First-principles data

* ScSb(100) (Fm$\bar{3}$m) grown on CuBSe$_{2}$(101) (I$\bar{4}$2d): r2SCAN+rVV10 (remark: this method failed a lab check: work of separation) interface separation energy 0.84 J/m^2
* Zr$_{3}$AlN(010) (Cmcm) grown on TiSi(001) (Pnma): r2SCAN+rVV10 interface separation energy 3.02 J/m^2, shortest nearest-neighbor distance across the interface 2.55 Å, work function difference (film minus the substrate) 0.04 eV